We ran phonons alone in r2SCAN, at 300 K on trigonal MgNiRhAl₅ in P31m, #157 (spin-orbit: if heavy) and found that its ρph(300 K) is 29.13 μΩ·cm and its conduction-electron mean free path at room temperature calculated with r2SCAN plus any correction for spin-orbit interaction is 12.8 nm.